Tl<sub>6</sub>I<sub>5</sub>F in C2/m
functional: r²SCAN+rVV10
average QTAIM charge of Tl: 0.61 e
average QTAIM charge of I: -0.57 e
average QTAIM charge of F: -0.83 e